Computed values

r2SCAN+rVV10 gives NbCsS4 [C2/c] a volume of 32.4 Å^3/atom.

r2SCAN+U gives VSrF5 [P2_1/c] a slope of E_g versus pressure of -13.5 meV/GPa, a calculated band gap volume deformation potential of 0.87 eV, a calculated derivative of the smallest direct gap with respect to ln V of 0.82 eV, a d(log moment)/d(log volume) of 0.00 and an incompressibility K of 64.3 GPa.